- SnYF7 (P2_1): r2SCAN shifted to the HSE06 gap refractive index for 589 nm light polarised at an angle of 16° to the a-axis 1.45, refractive index for 589 nm light polarised parallel to the b-axis 1.45, RI at 589 nm (29° from the c axis) 1.46
- Zr7Al3N11 (P31m), wavelength: 555, thickness: 200: DFT-r2SCAN b* value 24, CIELAB chroma 34, solar absorption efficiency of a flat surface 52 %, light transmittance τv of a layer of thickness 200 nm under daylight illumination 1 %, spectral width of the hyperbolic region 0.00 eV, polarization-dependent reflectance difference (555 nm) 19 points